Computed values

With PBE, we obtain for Cu<sub>2</sub>WO<sub>4</sub> (space group Fd-3m) a magnetic moment of 0.00 μB per formula unit.
Calculations on Ni<sub>5</sub>Rh<sub>4</sub>Ir (space group C2/m) with r2SCAN yield a magnetic moment per formula unit of 7.22 μB.
Calculations on NaPd3Tl6 (space group P6/mmm) with r2SCAN yield a net moment of 0.00 μB/formula unit.
With r2SCAN, we obtain for Mn<sub>3</sub>Pb<sub>2</sub>O<sub>9</sub> (space group Cc) (remark: another spin order may be lower) a magnetic moment of 6.99 μB per formula unit.
With WC, we obtain for HfVS<sub>4</sub> (space group Cmmm) (remark: another spin order may be lower) a net magnetic moment per formula unit of 0.97 μB.
With r2SCAN+U, we obtain for Ti<sub>2</sub>VO<sub>4</sub> (space group C222<sub>1</sub>) a magnetic moment of 0.00 μB/formula unit.
With r2SCAN+rVV10, we obtain for stannite Cu<sub>2</sub>CdGeSe<sub>4</sub> (space group I-42m) a total spin moment of 0.00 μB per formula unit.
With PBEsol, we obtain for MoCo3 (space group R-3m) (remark: other calculations of this phase find no net moment) a net magnetic moment of 0.63 μB/formula unit.
Calculations on Ag<sub>3</sub>NiB<sub>3</sub>O<sub>7</sub> (space group P-1) with r2SCAN (remark: another spin order may be lower) yield a net magnetic moment of 2.00 μB per formula unit.
Calculations on Fr2PoO3 (space group Pnma) with r2SCAN yield a net magnetic moment per formula unit of 0.00 μB.
Calculations on Cu<sub>3</sub>Co (space group Pmm2) with LDA (remark: another spin order may be lower) yield a net magnetic moment of 1.37 μB/formula unit.
Calculations on TiGeTe<sub>6</sub> (space group C2/m) with r2SCAN+rVV10 yield a magnetic moment of 0.00 μB/formula unit.
With r2SCAN, we obtain for Zr<sub>2</sub>Sn (space group I4/mcm) a magnetic moment of 0.00 μB/formula unit.
Calculations on Lu5Re2O12 (space group C2/m) with r2SCAN yield a net moment per formula unit of 0.00 μB.
Calculations on Li<sub>4</sub>MnNH<sub>3</sub> (space group Pmmn) with r2SCAN+rVV10 yield a magnetic moment of 0.00 μB per formula unit.
Calculations on FeTaSe<sub>3</sub> (space group P2<sub>1</sub>/m) with rev-vdW-DF2 (remark: not the ground state) yield a net moment per formula unit of 2.41 μB.